Computed values

1. Ag(001) on CaF2(110) (fluorite structure): r2SCAN+rVV10 equilibrium interface separation deq 2.71 Å
2. Ni(111) in contact with SrMoO4(112) (scheelite type): r2SCAN+rVV10 equilibrium interface separation deq 1.33 Å
3. Tl(0001) in contact with ZnO(11−20) (wurtzite type): r2SCAN+rVV10 equilibrium interface separation deq 2.42 Å
4. Al(001) in contact with SrVO3(110) (cubic perovskite type): r2SCAN+rVV10 equilibrium interface separation deq 1.37 Å
5. AgMg(110) in contact with AlN(10−10) (wurtzite type): r2SCAN+rVV10 equilibrium interface separation deq 2.30 Å
6. RuAl(110) on TiO2(110) (brookite structure): r2SCAN+rVV10 equilibrium interface separation deq 1.57 Å
7. Ba(110) in contact with LaAlO3(11−20) (rhombohedral perovskite type): r2SCAN+rVV10 equilibrium interface separation deq 2.16 Å
8. Ag(001) in contact with ZrO2(110) (polar orthorhombic hafnia structure): r2SCAN+rVV10 equilibrium interface separation deq 2.29 Å
9. Li(110) on PtSi(011) (MnP structure): r2SCAN+rVV10 equilibrium interface separation deq 1.37 Å
10. Cu(111) in contact with Cu2O(111) (cuprite type): r2SCAN+rVV10 equilibrium interface separation deq 1.67 Å
11. Cu3Au(111) in contact with Zr-ended CaZrO3(010) (orthorhombic perovskite type): r2SCAN+rVV10 equilibrium interface separation deq 2.15 Å
12. Au(001) in contact with La2O3(0001) (A-type sesquioxide type): r2SCAN+rVV10 equilibrium interface separation deq 2.20 Å